- La4In2C (I41/amd, #141): r2SCAN indium electric field gradient (Vzz) -11.4 ×10²¹ V/m², EFG asymmetry parameter η at the In site 0.52, size of the In NMR quadrupolar coupling CQ 213 MHz, highest nuclear quadrupole resonance frequency of indium 34.7 MHz, carbon electric field gradient (Vzz) -0.04 ×10²¹ V/m²
- Ag2HgGeTeS3 (Cm, #8), antisite germanium on the silver sublattice: a hydrogen-like model (on r2SCAN+rVV10's band mass) (remark: a hydrogen-like estimate) donor ionisation energy EC − ED calculated with DD-RSH-CAM 0.01 eV, distance of the deepest charge transition level from the closer band edge, calculated with DD-RSH-CAM 0.01 eV
- hexagonal La2O3 (P-3m1, #164), +2.4% shear, axes [0001] and [1-100]: HSE06+BSE (remark: doubtful) EB of the lowest-lying direct exciton 0.476 eV, real part of the complex refractive index at 589 nm with excitonic effects 2.201; vs experimental value: unstrained La2O3 (P-3m1): refractive index 2
- Mg3HfZr3 (P63/m, #176): r2SCAN magnesium electric field gradient (Vzz) -0.57 ×10²¹ V/m², EFG asymmetry parameter η at the Mg site 0.76, size of the Mg NMR quadrupolar coupling CQ 2.72 MHz, highest nuclear quadrupole resonance frequency of magnesium 0.749 MHz, hafnium electric field gradient (Vzz) 6.54 ×10²¹ V/m², EFG asymmetry parameter η at the Hf site 0.00